First-principles data

compound; symmetry; system; theory; remark; result
AgCuNi2F8; Cmmm, no. 65; -; HSE06; -; calculated E_gap 0.6 eV
CsKCuCl4; P2_1/m, no. 11; -; r2SCAN+rVV10; -; enthalpy of formation -1.7 eV atom⁻¹
LuAlH6; R-3m, no. 166; pressurized to 8 GPa; optPBE-vdW; -; calculated E_gap 2.4 eV
Y5C3P; Cmcm, no. 63; -; r2SCAN; the magnetic order is undecided; "site magnetic moment (max.) 0.11 μB; μ0M 0.03 T; spin polarization ratio at the Fermi energy (absolute value) 12 %"
tetragonal silver indium sulfide; -; -; the Wannier-Mott model (on r2SCAN's masses and permittivity); by the Wannier-Mott model; calculated exciton binding energy included in the optical gap 0.03 eV
WRuRhPt; Pmmm; on the lattice of NbRuRhPt; r2SCAN-L; -; "near-Fermi-level density of states (DOS, window half-width ≈ 0.2 eV) 0.863 states/eV per atom; average band velocity magnitude at EF 3.448 10⁵ m/s"
Ba2Pd6SbAs; R-3m, no. 166; -; r2SCAN; -; B0 85 GPa
RuCu4Ni4; I4/mmm, no. 139; -; PBEsol; -; magnetic moment 0.4 μB per atom
β-sodium gallate; -; n-type carriers; r2SCAN + SOC; -; "thermoelectric power at 600 K and a carrier density of 1e+18 cm⁻³ -456 μV/K; thermoelectric power at 600 K and a carrier density of 1e+19 cm⁻³ -262 μV/K; thermoelectric power at 600 K and a carrier density of 1e+20 cm⁻³ -99 μV/K"
SrZnIrO5; C2/c, no. 15; -; r2SCAN shifted to the HSE06 gap; -; "calculated absorption onset energy minus bandgap 0.15 eV; E_onset (direct absorption, α = 10/μm) 1.80 eV; α at 589 nm (direct transitions only) 22 per μm; limiting efficiency of a 0.5-micrometre-thick solar cell based on the direct absorption spectrum 26.6 %"
ZnBe2Se3; Cc, no. 9; -; r2SCAN; -; "mean net atomic charge of Zn from Bader analysis 0.82 e; mean net atomic charge of Be from Bader analysis 1.64 e; mean net atomic charge of Se from Bader analysis -1.36 e"
Fr2LiMn3F12; R-3, no. 148; -; r2SCAN + SOC; -; "anisotropy constant K -0.75 MJ/m³; magnetic anisotropy energy (MAE) -0.44 meV per magnetic atom; μ₀M_spin 0.50 T"
CdGaTe2I; Cm, no. 8; -; r2SCAN+rVV10; -; enthalpy of formation -0.5 eV atom⁻¹
PbTb2Te4; Pnma; (102) surface; r2SCAN+rVV10; -; surface formation energy 0.6 J/m²
BaNiRuAs2; I-4m2, no. 119; -; r2SCAN; -; "local magnetic moment on Ni 0.24 μB; local magnetic moment on Ru 0.18 μB"
SrAu2In5; C2/m, no. 12; -; MACE-MPA-0 (machine-learned potential); -; "Hill shear modulus 14.41 GPa; Hill-averaged Young's modulus 39.26 GPa; ν (Hill average) 0.362; longitudinal sound speed in the polycrystalline material 2.796 km/s; S-wave velocity of the polycrystalline material 1.301 km/s; Debye characteristic temperature from elastic data 147.8 K"